compound & symmetry & method & result \\
\hline
Ag₃Ni & C2/m, no. 12 & EAM (force field) & cell volume V 127.1 Å³; number of atoms in the cell 8 \\
MgW2O6 & P21/c & DFT (PBEsol) & cell volume V (Z = 4) 394.9 Å³ \\
N₄Si₂Ti & I4̄2d, no. 122 & r2SCAN meta-GGA & cell volume V 292.9 Å³; number of atoms in the cell 28 \\
MnCu2As & I41/amd & DFT (PBE) & cell volume V 441.9 Å³; number of formula units Z 8; volume per atom 13.81 Å³ \\
In5SbAs4 & I-4m2 & r2SCAN meta-GGA & cell volume V 595.8 Å³; number of formula units Z 2; volume per atom 29.79 Å³ \\
F₄KLu & R3̄m, no. 166 & DFT (PBEsol) & cell volume V (hexagonal axes) 274.2 Å³; number of atoms in the cell 18 \\
Ca₃Mg₄Sc & P4/mmm, no. 123 & r²SCAN+D3(BJ) & cell volume V (8 atoms) 226.9 Å³ \\
Mg3TiCo4 & P4/mmm & DFT (PBEsol) & cell volume V 103.4 Å³; number of formula units Z 1 \\